Computed values

When AgMg3Pt2 [P4/mmm, No. 123] is calculated with r2SCAN+rVV10, the V/N is 16.1 Å³/atom.